At the r²SCAN level, Zr2CoNi9 intermetallic in P4/mmm, no. 123 shows a net spin moment of 0.36 Bohr magnetons per atom.
According to r2SCAN+rVV10, LaIn5 intermetallic in Cmmm, no. 65 has a ΔEf of -0.37 eV per atom.
At the r²SCAN level, ordered V2In0.5Al0.5 in P4/mmm, no. 123 shows a largest sphere-integrated spin magnetisation of 1.27 μB.
At the r²SCAN level, Sr6Ag5Zn intermetallic in Cmmm, no. 65 shows an unscreened plasma frequency of 4.71 eV, an rms Fermi velocity ⟨v_F²⟩^(1/2) of 5.56 ×10⁵ m/s, an interconnect figure of merit ρλ of 13.3 ×10⁻¹⁶ Ω m², an ωp,min of 4.63 eV, a largest principal plasma frequency of 4.79 eV and a resistivity–mean free path product along the best axis of 12.9 ×10⁻¹⁶ Ω m².
At the GGA-PBEsol level, a Hf dopant on a Zr site (HfZr) in ZrRuNiIn intermetallic in F-43m, no. 216 (1 of 8 replaced) shows an energy of substitution of -0.06 eV.
According to r²SCAN, Y2Cu4InGe3 (yttrium copper indium germanide) in P-4m2, no. 115 has an elastic constant C11 of 171 GPa, an elastic constant C12 of 50.3 GPa, an elastic constant C13 of 84.0 GPa, an elastic constant C33 of 151 GPa, an elastic constant C44 of 52.6 GPa and an elastic constant C66 of 56.6 GPa.
At the HSE level, a Ge dopant on a Si site next to a Si-on-N antisite (GeSi–SiN) in β-silicon nitride in P63/m, no. 176 (remark: some electrons of Ge_Si–Si_N(-3) may be the host's own; Ge_Si–Si_N can rearrange into a lower defect) shows a net magnetic moment of the defect with charge -3 of 0 μB.
At the r²SCAN level, La8Si5Sb in I-4, no. 82 shows an elastic constant C11 of 97.6 GPa, an elastic constant C12 of 28.6 GPa, an elastic constant C13 of 29.0 GPa, an elastic constant C33 of 105 GPa, an elastic constant C44 of 26.2 GPa and an elastic constant C66 of 24.9 GPa.
According to r2SCAN+rVV10, KLaHgSe3 (potassium lanthanum mercury selenide) in Cmcm, no. 63 has a ΔEf of -1.47 eV per atom.
At the GGA-PBEsol level, SrMgO2 (strontium magnesium oxide) in Cmcm, no. 63 shows a mean atomic volume of 13.8 A^3/atom.
At the r²SCAN level, DyCo6Ge6 (dysprosium cobalt germanide) in P6/mmm, no. 191 shows a total moment (4f moments not included) of 0.00 μB per formula unit.
According to r²SCAN, a (011) slab of RbCuPdF5 (rubidium copper palladium fluoride) in Imma, no. 74 (top layer half a layer of Cu, then RbF2) has a magnetization integrated within the sphere around each topmost Cu atom of 0.33 μB.
According to GGA-PBEsol, BiNa2OF5 in I4mm, no. 107 has a ΔEf of -2.00 eV per atom.
At the GGA-PBEsol level, Al2SnSe in I-42d shows a G_Hill of 24.16 GPa, an aggregate Young's modulus Y (VRH) of 62.55 GPa, a C11 of 70.46 GPa, a C12 of 42.69 GPa, a C13 of 39.01 GPa and a C33 of 74.19 GPa.
At the r2SCAN with spin–orbit coupling level, NaZnP (sodium zinc phosphide) in P4/nmm, no. 129 (remark: The undoped crystal's own electrons and holes change the coefficient by 10 μV/K or more up to 10¹⁸ per cm³ at 900 K, and the second set's often at heavier doping and lower temperature too. Those values hang on the gap, and on giving electrons and holes the same relaxation time. r2SCAN usually makes a gap too narrow. HSE06 gives these bands a gap of 1.75 eV) shows a thermoelectric power of the undoped crystal parallel to the a axis at 600 K of -280 μV/K, a thermoelectric power of the undoped crystal parallel to the a axis at 900 K of -164 μV/K, a Seebeck tensor component Scc at 600 K without doping of 362 μV/K and a Seebeck tensor component Scc at 900 K without doping of 224 μV/K.
At the r2SCAN+rVV10 level, RuO2(110) [P42/mnm]/ThGe(100) [Fm-3m] shows a work of separation (WoS) of 4.39 J/m2, a d_min (film–substrate) of 2.22 Å and an interfacial contact potential of 1.67 eV.
According to r2SCAN+rVV10, a (106) slab of AgZnInSe3 (silver zinc indium selenide) in I-42d, no. 122 has a specific surface energy of 0.52 J/m2.
According to r2SCAN+rVV10 shifted to the HSE06 gap, LiBaCeSe3 (lithium barium cerium selenide) in Cmcm, no. 63 has a refractive index n along [100] at λ = 589 nm of 2.29, an index of refraction for b-polarized light (589 nm) of 2.22 and a RI at 589 nm (along c) of 2.25.
According to r²SCAN, La2AlSi2 in P4/mbm has a K0 of 67 GPa.
At the r²SCAN level, BaCu3Ge2 in C2/m shows a real part ε1 of the complex permittivity for 633 nm light of -2.4 and an imaginary permittivity ε″ at 633 nm of 16.
At the GGA-PBEsol level, Cu2BaGeSe4 in I222, no. 23 ((001) biaxial strain, ε = +0.75%) shows a lowest optical phonon frequency at Γ (imaginary shown as negative) of -37.61 cm⁻¹.
At the r²SCAN level, AlInPd2Ni2Hf2 in P-4m2, no. 115 shows a color coordinate L* of 70, a CIELAB a* of 2, a CIELAB b* (+ yellow, − blue) of 1 and a C* (CIELAB color) of 2.
At the r2SCAN+rVV10 level, Sr3Pd2Sb4 (strontium palladium antimonide) in C2/m, no. 12 shows an unscreened Drude plasma frequency ħω_p of 2.88 eV, a smallest eigenvalue of the unscreened plasma frequency tensor of 2.01 eV, a lowest plasmon excitation energy of 12.94 eV, a negative of the ratio of the real to the imaginary part of the permittivity at 633 nm of 0.12, a solar absorptance at zero transmittance of 53 % and a T_vis of a 10 nm film of 38 %.
According to r²SCAN, ordered RhSb0.5As0.5 in Pmc21, no. 26 has a Fermi-level density of states of 0.41 per eV per atom.